Computed values

[r²SCAN] Cs2Nb3Sn5I [P-6m2] (remark: the magnetic order is undecided): total magnetic moment per atom = 0.05 μB per atom
[r²SCAN] HoRh2Si2 [I4/mmm] (remark: 4f moments left out): total magnetic moment per atom = 0.00 μB per atom
[r2SCAN+U] CrVO3 [P21/c]: total magnetic moment per atom = 0.00 μB per atom
[r²SCAN] Nd3GaO6 [Cmc21] (remark: 4f moments left out): total magnetic moment per atom = 0.00 μB per atom
[GGA-PBE] Ca4Cd2In2Te [I4/mmm]: total magnetic moment per atom = 0.00 μB per atom
[r2SCAN+rVV10] PdIBr [P21/c]: total magnetic moment per atom = 0.00 μB per atom
[r²SCAN] LuScS2 [Pmmn]: total magnetic moment per atom = 0.00 μB per atom
[DFT-LDA] PdNi [Pmmn], antiferromagnetic order between adjacent (010) planes: total magnetic moment per atom = 0.00 μB per atom
[r2SCAN+rVV10] KBa2GdTe4 [I-4m2]: total magnetic moment per atom = 0.00 μB per atom
[r2SCAN+rVV10] Ru2Se3S [R-3]: total magnetic moment per atom = 0.00 μB per atom
[r²SCAN] BaSi2S5 [R-3c]: total magnetic moment per atom = 0.00 μB per atom
[GGA-PBE] Mg4Rh7As6 [Im-3m]: total magnetic moment per atom = 0.00 μB per atom
[r2SCAN+rVV10] CuVBr4 [Cmcm] (remark: the magnetic order is undecided): total magnetic moment per atom = 0.33 μB per atom
[r2SCAN+rVV10] Co2OCl2 [I-4m2]: total magnetic moment per atom = 0.00 μB per atom
[r2SCAN+rVV10] Mn2NiSb [P4/nmm]: total magnetic moment per atom = 0.26 μB per atom
[GGA-PBE] YMgAu [P-62m]: total magnetic moment per atom = 0.00 μB per atom
[r²SCAN] Ba2Sn(BO3)2 [C2/m]: total magnetic moment per atom = 0.00 μB per atom
[r2SCAN+rVV10] Be2AlAsSe2 [Imm2]: total magnetic moment per atom = 0.00 μB per atom
[r²SCAN] TaPdAu [Ama2]: total magnetic moment per atom = 0.00 μB per atom
[r²SCAN] B19 MoIr [Pmma]: total magnetic moment per atom = 0.00 μB per atom
[r2SCAN+rVV10] Rb2K2CdP2 [R-3m]: total magnetic moment per atom = 0.00 μB per atom
[r²SCAN] Na2V3O6F5 [Cc]: total magnetic moment per atom = 0.00 μB per atom
[r2SCAN+rVV10] NaSbTe2 [Cc]: total magnetic moment per atom = 0.00 μB per atom
[r2SCAN+U] FeScIrO6 [P3] (remark: the magnetic order is undecided): total magnetic moment per atom = 0.00 μB per atom